Simulation summary

Task: estimate the DFT (r2SCAN) result for ScCr4C4 (space group I4/m, #87).
Answer: cell volume (Z = 2) 184.7 Å³

Q: What does HSE06+D3 give for CsSbSe2 (space group P21/c)?
A: The cell volume (16 atoms) is 534.6 Å³.